DFT results

Crystal, Symmetry, Case, Functional, Remark, Result
Ba3As2P4O16, C2/c, interstitial As, r2SCAN with HSE06 band edges, further charges may be stable, "0–0 transition energy for hole capture starting from charge state -1 3.25 eV; relaxation energy for hole capture in charge state -1 1.64 eV; luminescence band maximum for radiative capture of a hole by the defect with charge -1 1.61 eV; spectral width of the emission at room temperature (h⁺ capture, initial q = -1) 0.75 eV"
Ag2S2O7, C2/m, -, r2SCAN, -, hole mass along the b-axis 1.1 m_0; hole effective mass along a direction 21° from [101] 1.4 m_0
1L-W0.25Mo0.75Se2/1L-MoSe2, -, -, r2SCAN+rVV10 with HSE06 band edges, -, CBO (W0.25Mo0.75Se2 relative to MoSe2) 0.0836 eV
YGaF6, C2/m, -, HSE06, -, calculated VBM–CBM gap 8.52 eV
MgMnO3, R-3, at 600 K, r2SCAN+U, -, median mean free path of heat carriers 22 nm; v_median of heat-carrying phonons 4.6 km s⁻¹; median heat-carrier lifetime 4.4 ps
HfMn3, P3m1, -, r2SCAN, -, partial DOS of Hf 5d states at EF per eV and Hf atom 0.62; partial DOS of Mn 3d states at EF per eV and Mn atom 0.44
YFeC2, Cc, -, r2SCAN, -, bulk modulus B 162 GPa
C8H7N3O4, P-1, -, r2SCAN with spin–orbit coupling, -, valence-band spin splitting Δv 0.00 meV; linear-in-k valence-band spin-splitting parameter 0.00 eV Å; CB spin splitting 0.00 meV; spin-splitting coefficient α for conduction electrons 0.00 eV Å
Ga4AsPSb2, I-4, "+1.5% uniaxial strain along [100], other dimensions held", PBEsol+D3(BJ), -, "calculated direct gap Eg,dir 0.234 eV"
YRhSi, P4/nmm, -, r2SCAN, -, lattice parameter a 4.056 angstrom; c 6.843 angstrom; density 6.488 g/cc; mean nearest-neighbor separation 2.633 angstrom; mean interatomic distance between silicon and its 4 nearest neighbouring atoms 2.451 angstrom
TlFeTeO6, P-31c, -, r2SCAN+U, -, shear modulus 57.9 GPa; E-modulus 153 GPa; Poisson's ratio 0.33; density 7.30 g/cc; bulk modulus 141 GPa; universal anisotropic index 0.29
PdSe2, P6_3/mmc, -, PBEsol+DMFT, -, largest long-lived d-shell local moment in the paramagnetic state 0.046 μB; instantaneous d-shell moment (maximum over sites) 0.922 μB; ratio of the quasiparticle effective mass to the band mass 1.037
Mo2FeB2, P4/mbm, "(100) surface plane, Fe termination above B and, on the other side, B termination above Mo", r2SCAN, -, "average surface energy 3.30 J m⁻²; average of the principal surface stresses (mean of both faces, tension positive) 2.6 N/m"
MgPt2Ag, I4/mmm, -, r2SCAN, -, "ε″ (interband, 0.5 eV) 41; ε″ (interband, 0.75 eV) 21; ε″ (interband, 1 eV) 20; ε″ (interband, 1.25 eV) 20; ε″ (interband, 1.5 eV) 19; ε″ (interband, 2 eV) 14"
CsCu3O2, P-3m1, at T = 300 K, r2SCAN, -, lattice thermal conductivity along the a axis within a single 100 nm grain 1.5 W/(m K); intragrain lattice thermal conductivity along b for a grain size of 100 nm 1.5 W/(m K); intragrain lattice thermal conductivity along c for a grain size of 100 nm 0.41 W/(m K)
LaMg2CuAu4, R-3m, -, r2SCAN, -, "5d orbital population per La atom (occupied states) 2.2; lanthanum 5d band centre (filled states only, Fermi level at zero) -2.38 eV; 4f orbital population per La atom (occupied states) 0.2; lanthanum 4f band centre (filled states only, Fermi level at zero) -2.17 eV; 3d orbital population per Cu atom (occupied states) 9.8; copper 3d band centre (filled states only, Fermi level at zero) -2.56 eV"
YI3, R-3, p-type carriers, r2SCAN with spin–orbit coupling, -, peak relaxation-time-normalized power factor at room temperature 6.7 ×10¹⁰ W/(m K² s); peak relaxation-time-normalized power factor at 600 K 17 ×10¹⁰ W/(m K² s); peak relaxation-time-normalized power factor at 900 K 23 ×10¹⁰ W/(m K² s)
Sc3Pd2Ga3, P-62m, -, r2SCAN, -, DOS(EF) 0.56 per eV per atom
Heusler MgNi2In, -, "(110) surface plane, MgNi2In termination above MgNi2In", r2SCAN, -, work function 4.30 eV
Ba3BiO6, P2_1/c, "(10-1) surface plane, O termination above O and O", r2SCAN, -, outward relaxation of surface O atoms relative to the slab center -0.62 angstrom
Y4IrCl5, C2/m, -, r2SCAN+rVV10, -, Fermi-level density of states g(EF) in the presence of SOC 0.35 per eV per atom; SOC-corrected cohesive energy 5.06 eV atom⁻¹
C10H13AgO2S2, P-1, -, r2SCAN+rVV10, -, main component Vzz of the EFG tensor at Ag -6.34 ×10²¹ V/m²; asymmetry parameter of the electric field gradient at Ag 0.81
Ag6UF12, R-3, -, r2SCAN, -, formation energy per atom -1.99 eV atom⁻¹
Zr4CuO2, Cmcm, "(100) surface plane, Zr4CuO2 termination above Zr4CuO2", r2SCAN, -, direction-averaged surface stress (tensile positive) 1.0 N/m